Calculated properties

crystal & space group & system & method & remark & result & measured \\
\hline
YPu5P6 & C2/m & - & r2SCAN meta-GGA & - & Bader volume averaged over Y sites 15.3 Å³; Bader volume averaged over Pu sites 20.7 Å³; Bader volume averaged over P sites 27.0 Å³ & - \\
PrNi5 & P6/mmm, No. 191 & - & r²SCAN+D3 & - & a-axis lattice constant 4.915 Å; c 3.910 Å & a = 4.94, c = 3.97 Å (D2d) \\
Hf3Se4Te2 & C2/m, No. 12 & - & HISS & - & calculated direct band gap 1.091 eV & - \\
P6/mmm VB2(10-11) on Fddd RuAl2(001) & - & - & r²SCAN+rVV10 & - & minimum atom–atom distance between film and substrate 2.10 Å; potential step due to the interface dipole 0.39 eV & - \\
Ca3Pd9GeB2 & P-3m1 & - & r2SCAN meta-GGA & - & 450 nm reflectance 51 %; 550 nm reflectance 53 %; 633 nm reflectance 53 %; 650 nm reflectance 52 % & - \\
Cs2KOBr & P4/mmm, No. 123 & - & r2SCAN meta-GGA & - & formation enthalpy -1.50 eV per atom & - \\
Hg2Ni2SF6 & Fd-3m, No. 227 & - & r²SCAN+U & has imaginary modes & wavenumber of the most imaginary phonon mode -23 1/cm; ω_max 472 1/cm & - \\
RbSn2BrCl4 & I4/mcm, No. 140 & - & r²SCAN+rVV10 & - & E_above_hull 14 meV per atom; atomization energy per atom 3.25 eV per atom; mass per unit volume 3.82 g cm⁻³; formation energy E_f calculated with spin–orbit coupling (SOC) -1.434 eV per atom & - \\
P63mc CdS(10-10) on P-4m2 InGaSb2(100) [zincblende (110)] & - & - & r²SCAN+rVV10 & - & ideal work of separation (W_sep) 0.419 J/m²; minimum atom–atom distance between film and substrate 2.55 Å; potential step due to the interface dipole 0.391 eV & - \\
HfZr2S3Se3 & R3, No. 146 & isolated sheet, 3 layers thick & DFT-LDA & doubtful & E_vac − E_VBM 6.09 eV & - \\
CsW2O6 & Fd-3m, No. 227 & - & r2SCAN meta-GGA & - & middle principal plasma frequency normalised by the highest 1; total solar absorptance of a smooth, flat surface 81 %; daylight transmittance at a film thickness of 10 nm 95 %; Q_LSP (−ε′/ε″) at 633 nm 0.00; optical reflectance for 633 nm light 8 %; 633 nm reflectivity contrast between light polarizations 0 points & - \\
NaCuZrTe2S & C2/m, No. 12 & - & r2SCAN meta-GGA & - & first-neighbor distance r(Cu–S) 2.29 Å; first-neighbor distance r(Cu–Te) 2.56 Å; first-neighbor distance r(Zr–S) 2.63 Å; first-neighbor distance r(Zr–Te) 2.89 Å; first-neighbor distance r(Na–S) 2.97 Å & - \\